DFT results

Compound; Symmetry; Method; Remark; Result
monoclinic Al₂Au₂S₃Se; No. 8; HSE06 hybrid DFT; -; "unit cell volume 392.1 Å³; number of formula units Z 2; volume per atom 24.50 Å³"
orthorhombic V₅Ir intermetallic; No. 65; r2SCAN meta-GGA; -; unit-cell volume (12 atoms) 158.9 Å³
KTaO3; Pm-3m; PET-MAD-S 1.6 (machine-learned potential); -; "volume of the conventional unit cell 63.71 Å³; number of formula units Z 1"
cubic CoCu intermetallic; No. 221; HSE06 hybrid DFT; -; "unit cell volume 25.18 Å³; number of atoms in the cell 2; volume per atom 12.59 Å³"
tetragonal BaTiO3; P4mm; AM05; -; "unit cell volume 64.52 Å³; number of atoms in the cell 5; volume per atom 12.90 Å³"
cubic tantalum; No. 229; optB88-vdW; -; "unit cell volume 36.39 Å³; number of atoms in the cell 2"
tetragonal barium indium aluminum telluride (BaInAlTe₄); No. 125; r2SCAN meta-GGA; -; "conventional cell volume 535.2 Å³; number of atoms in the cell 14"
monoclinic BCrF₅; No. 15; r2SCAN+U; -; "unit cell volume 383.9 Å³; number of atoms in the cell 28"
Na8InHg3Pb4; P-6m2; DFT (PBE); -; unit cell volume (16 atoms) 487.4 Å³
hexagonal SiSn; No. 187; DFT (PBE); -; "unit-cell volume 111.3 Å³; number of formula units Z 2; volume per atom 27.81 Å³"
B4N3P; Cm; DFT (PBEsol); -; "cell volume V 115.6 Å³; number of atoms in the cell 16"
tetragonal palladium sulfide (Pd₂S); No. 141; r2SCAN+rVV10; -; unit cell volume (Z = 4) 198.0 Å³
zinc-blende BeSe; F-43m; BEEF-vdW; -; cell volume (Z = 4) 140.4 Å³
monoclinic ordered ScSbSe₀.₅Te₂.₅; No. 8; DFT (PBEsol); -; "volume of the conventional unit cell 592.3 Å³; number of atoms in the cell 20"
LaMg3Sb3; Pnma; HSEsol; -; "unit cell volume (28 atoms) 790.7 Å³; volume per atom 28.24 Å³"
AgNO3; R3m; DFT (PBE); -; volume of the unit cell (hexagonal axes, Z = 3) 203.9 Å³
tetragonal LaHf₂In₃ intermetallic; No. 123; r2SCAN meta-GGA; -; "volume of the unit cell 147.2 Å³; number of atoms in the cell 6"
triclinic C₂₀H₄₆N₂O₂Zn₂; No. 2; SevenNet-l3i5+D3(BJ) (machine-learned potential); -; unit cell volume (Z = 1) 573.8 Å³
orthorhombic hydrogen iodide; No. 36; PET-MAD-S 1.6+D3(BJ) (machine-learned potential); -; cell volume V (Z = 4) 220.7 Å³
Sr2Pb; P63/mmc; r2SCAN meta-GGA; -; cell volume (Z = 2) 223.1 Å³
trigonal Hf₂PtSSe₅; No. 156; r2SCAN+rVV10; -; conventional cell volume (9 atoms) 212.9 Å³
tetragonal AlNi intermetallic; No. 123; r2SCAN meta-GGA; doubtful; "unit cell volume 23.45 Å³; number of formula units Z 1; volume per atom 11.72 Å³"
trigonal GaIn₃S₂Se₂; No. 156; PET-MAD-S 1.6+D3(BJ) (machine-learned potential); -; "conventional cell volume 212.0 Å³; number of formula units Z 1"
CuAlCr4Te8; F-43m; r2SCAN+rVV10; -; cell volume V (Z = 4) 1445 Å³